Computed values

r²SCAN + SOC predicts that RbMnScS3 (Cmcm) has a magnetic anisotropy constant of 0.063 MJ/m³ and a magnetic anisotropy energy of 0.057 meV per magnetic atom.